DFT results

## hexagonal LaNi6Ge4 (lanthanum nickel germanide) [P-6m2]
r²SCAN results
unit-cell volume: 153.9 Å³
number of atoms in the cell: 11
volume per atom: 13.99 Å³

## monoclinic HfZr2In3C6 (hafnium zirconium indium carbide) [Pm]
PET-OMAD-S (machine-learned potential) results
volume of the unit cell (Z = 1): 157.2 Å³
volume per atom: 13.10 Å³

## monoclinic SrTa4O8 (strontium tantalum oxide) [Cm]
r²SCAN results
unit cell volume: 975.8 Å³
number of formula units Z: 6

## Mo2C [P-3m1]
HSEsol results
cell volume V: 36.16 Å³
number of atoms in the cell: 3

## rhombohedral Sn3Ir2Se3 (tin iridium selenide) [R-3]
PBE results
unit cell volume (hexagonal axes): 1138 Å³
number of formula units Z: 6

## orthorhombic Ge4 Si2 V3 [C222]
r²SCAN results
cell volume: 248.0 Å³
number of formula units Z: 2

## HfTiN2O [I4mm]
PBEsol results
volume of the conventional unit cell: 154.8 Å³
number of formula units Z: 2

## K2PuCl6 [C2/m]
r²SCAN results
conventional cell volume: 546.0 Å³
number of formula units Z: 2